Simulation summary

r2SCAN gives Ni3PdN (Cmmm) a magnetisation of 0.21 T and a spin polarisation at Fermi level of -35 %. r2SCAN gives Ba₃Ga₂Al₂ (No. 71) a magnetisation of 0.011 T and a spin polarisation at Fermi level of 6 %.